Computed values

* CuN2RbTi (space group P-4m2): GGA-PBEsol cell volume V (Z = 1) 81.63 Å³
* YAuAgMg (space group F-43m): r²SCAN cell volume V 331.3 Å³, number of formula units Z 4
* PbF2 (space group P4/nmm): GGA-PBE cell volume V (Z = 2) 98.34 Å³
* AuNiPdSn2 (space group P3m1): optB86b-vdW cell volume V (5 atoms) 92.73 Å³